{"compound": "titanite-type CaAlTaO5", "system": "Ti_Ta", "method": "hybrid DFT (HSE06)", "transition level above valence band (+2/+1) [eV]": 0.99, "transition level below conduction band (+2/+1) [eV]": 4.55, "transition level above valence band (+1/-1) [eV]": 1.30, "transition level below conduction band (+1/-1) [eV]": 4.24, "transition level above valence band (-1/-2) [eV]": 4.96, "transition level below conduction band (-1/-2) [eV]": 0.59}
{"compound": "ordered Ba0.75Sr0.25O", "space_group": "Cmmm", "system": "K_Ba, Wyckoff position 2a (0, 0, 0)", "method": "r2SCAN with HSE06 band edges", "remark": "further charges may be stable", "transition level above valence band (0/-1) [eV]": 0.20, "transition level below conduction band (0/-1) [eV]": 3.20}
{"compound": "PbFCl-type SrClF", "system": "Va_Cl", "method": "r2SCAN with HSE06 band edges", "transition level above valence band (+1/0) [eV]": 5.53, "transition level below conduction band (+1/0) [eV]": 1.84, "transition level above valence band (0/-1) [eV]": 6.60, "transition level below conduction band (0/-1) [eV]": 0.76}
{"compound": "Mg4SnSe6", "space_group": "Cc", "system": "V on Sn's site", "method": "hybrid DFT (HSE06)", "transition level above valence band (+1/0) [eV]": 0.83, "transition level below conduction band (+1/0) [eV]": 1.85, "transition level above valence band (0/-1) [eV]": 1.53, "transition level below conduction band (0/-1) [eV]": 1.15}
{"compound": "MgTa2O6", "space_group": "Pbcn", "system": "Al_Mg", "method": "hybrid DFT (HSE06)", "transition level above valence band (+1/0) [eV]": 5.11, "transition level below conduction band (+1/0) [eV]": 0.64}
{"compound": "La2MgNiO6", "space_group": "R-3", "system": "N on O's site", "method": "r2SCAN with HSE06 band edges", "transition level above valence band (+2/+1) [eV]": 1.28, "transition level below conduction band (+2/+1) [eV]": 1.40, "transition level above valence band (+1/0) [eV]": 1.28, "transition level below conduction band (+1/0) [eV]": 1.39}
{"compound": "MgHg2S3", "space_group": "Imm2", "system": "S on Hg's site", "method": "r2SCAN+rVV10 with HSE06 band edges", "remark": "further charges may be stable", "transition level above valence band (+2/+1) [eV]": 0.31, "transition level below conduction band (+2/+1) [eV]": 1.23, "transition level above valence band (+1/0) [eV]": 0.75, "transition level below conduction band (+1/0) [eV]": 0.79}
{"compound": "SrTiSiO5", "space_group": "C2/c", "system": "N_O, frac. coords [0.19, 0.43, 0.9], Wyckoff symbol 8f", "method": "hybrid DFT (HSE06)", "remark": "further charges may be stable", "transition level above valence band (+3/+2) [eV]": 1.36, "transition level below conduction band (+3/+2) [eV]": 3.17, "transition level above valence band (+2/+1) [eV]": 2.30, "transition level below conduction band (+2/+1) [eV]": 2.22, "transition level above valence band (+1/-1) [eV]": 2.33, "transition level below conduction band (+1/-1) [eV]": 2.19}